Simulation summary

We ran r²SCAN on Rb<sub>2</sub>Ta<sub>3</sub>S<sub>6</sub> [Cmc2<sub>1</sub>] and found that its electrons per atom (filled shells, Rb 4p) is 6.0, its band centre from the Fermi level (filled shells, Rb 4p) is -12.40 eV, its electrons per atom (filled shells, Ta 5d) is 3.9, its electrons per atom (filled shells, S 3p) is 4.6 and its band centre from the Fermi level (filled shells, S 3p) is -3.95 eV.
When SrAuAl<sub>2</sub> [Cmcm] is calculated with r²SCAN, the electrons per atom (filled shells, Au 5d) is 9.6, the band centre from the Fermi level (filled shells, Au 5d) is -5.24 eV, the electrons per atom (filled shells, Al 3p) is 2.5 and the band centre from the Fermi level (filled shells, Al 3p) is -2.46 eV.
When BiSb<sub>3</sub> [Pmm2] is calculated with r2SCAN+rVV10, the electrons per atom (filled shells, Sb 5p) is 3.2 and the band centre from the Fermi level (filled shells, Sb 5p) is -3.12 eV.
We ran r²SCAN on Sr<sub>2</sub>AuAl<sub>7</sub> [P-4m2] and found that its electrons per atom (filled shells, Au 5d) is 9.6, its band centre from the Fermi level (filled shells, Au 5d) is -5.22 eV, its electrons per atom (filled shells, Al 3p) is 2.4 and its band centre from the Fermi level (filled shells, Al 3p) is -2.95 eV.
When K2LiPaS4 [P2/m] is calculated with r2SCAN+rVV10, the electrons per atom (filled shells, K 3p) is 6.0, the band centre from the valence band top (filled shells, K 3p) is -12.86 eV, the electrons per atom (filled shells, Pa 6d) is 2.8, the electrons per atom (filled shells, Pa 5f) is 1.7, the band centre from the valence band top (filled shells, Pa 5f) is -0.94 eV and the electrons per atom (filled shells, S 3p) is 4.7.
We ran r2SCAN+rVV10 on C5H10ClN3 [P21/c] and found that its electrons per atom (filled shells, C 2p) is 2.8, its band centre from the valence band top (filled shells, C 2p) is -5.19 eV, its electrons per atom (filled shells, H 1s) is 0.6, its band centre from the valence band top (filled shells, H 1s) is -6.44 eV, its electrons per atom (filled shells, N 2p) is 3.7 and its band centre from the valence band top (filled shells, N 2p) is -5.82 eV.
When Ba2Ag3Zn4Al [P-4m2] is calculated with r²SCAN, the electrons per atom (filled shells, Ba 5p) is 6.0, the band centre from the Fermi level (filled shells, Ba 5p) is -13.79 eV, the electrons per atom (filled shells, Ag 4d) is 9.9, the band centre from the Fermi level (filled shells, Ag 4d) is -5.14 eV, the electrons per atom (filled shells, Zn 3d) is 10 and the band centre from the Fermi level (filled shells, Zn 3d) is -7.48 eV.
When Sr<sub>3</sub>Sn<sub>4</sub> [Immm] is calculated with r²SCAN, the electrons per atom (filled shells, Sn 5s) is 1.6, the band centre from the Fermi level (filled shells, Sn 5s) is -7.54 eV, the electrons per atom (filled shells, Sn 5p) is 3.3 and the band centre from the Fermi level (filled shells, Sn 5p) is -2.39 eV.
When InAlO<sub>3</sub> [Pnma] is calculated with r²SCAN, the electrons per atom (filled shells, In 5s) is 0.5, the band centre from the valence band top (filled shells, In 5s) is -4.75 eV, the electrons per atom (filled shells, In 5p) is 0.7, the band centre from the valence band top (filled shells, In 5p) is -3.04 eV, the electrons per atom (filled shells, Al 3p) is 0.7 and the band centre from the valence band top (filled shells, Al 3p) is -3.75 eV.
We ran r²SCAN on Y<sub>3</sub>Au<sub>7</sub>Si<sub>4</sub> [C2/m] and found that its electrons per atom (filled shells, Y 4d) is 2.2, its band centre from the Fermi level (filled shells, Y 4d) is -3.03 eV, its electrons per atom (filled shells, Au 5d) is 9.6, its band centre from the Fermi level (filled shells, Au 5d) is -5.40 eV, its electrons per atom (filled shells, Si 3p) is 3.2 and its band centre from the Fermi level (filled shells, Si 3p) is -3.77 eV.
When YSn<sub>3</sub> [Amm2] is calculated with r²SCAN, the electrons per atom (filled shells, Y 4d) is 2.2, the band centre from the Fermi level (filled shells, Y 4d) is -2.21 eV, the electrons per atom (filled shells, Sn 5s) is 1.5, the band centre from the Fermi level (filled shells, Sn 5s) is -7.03 eV, the electrons per atom (filled shells, Sn 5p) is 2.5 and the band centre from the Fermi level (filled shells, Sn 5p) is -2.77 eV.
We ran r2SCAN+rVV10 on Tl3La2CeTe6 [C2/m] and found that its electrons per atom (filled shells, Tl 6s) is 1.9, its band centre from the valence band top (filled shells, Tl 6s) is -4.93 eV, its electrons per atom (filled shells, Tl 6p) is 1.0, its electrons per atom (filled shells, La 5d) is 1.8, its electrons per atom (filled shells, La 4f) is 0.2 and its band centre from the valence band top (filled shells, La 4f) is -1.53 eV.
We ran r²SCAN on Ag3AmF8 [C2/m] and found that its electrons per atom (filled shells, F 2p) is 5.6 and its band centre from the valence band top (filled shells, F 2p) is -4.13 eV.
When Pd3Cu6Au [P21/m] is calculated with r²SCAN, the electrons per atom (filled shells, Pd 4d) is 9.5, the band centre from the Fermi level (filled shells, Pd 4d) is -2.71 eV, the electrons per atom (filled shells, Cu 3d) is 9.8, the band centre from the Fermi level (filled shells, Cu 3d) is -2.38 eV, the electrons per atom (filled shells, Au 5d) is 9.7 and the band centre from the Fermi level (filled shells, Au 5d) is -4.91 eV.
When GdI<sub>4</sub> [C2/m] is calculated with r2SCAN+rVV10, the electrons per atom (filled shells, Gd 5d) is 1.8, the electrons per atom (filled shells, Gd 4f) is 7.1, the band centre from the valence band top (filled shells, Gd 4f) is -4.81 eV, the electrons per atom (filled shells, I 5p) is 5.2 and the band centre from the valence band top (filled shells, I 5p) is -1.62 eV.
When Nb<sub>9</sub>Mn<sub>2</sub>Ge<sub>8</sub> [Pnma] is calculated with r²SCAN, the electrons per atom (filled shells, Nb 4d) is 4.3, the band centre from the Fermi level (filled shells, Nb 4d) is -2.52 eV, the electrons per atom (filled shells, Mn 3d) is 5.7, the band centre from the Fermi level (filled shells, Mn 3d) is -2.78 eV, the electrons per atom (filled shells, Ge 4s) is 1.3 and the band centre from the Fermi level (filled shells, Ge 4s) is -9.41 eV.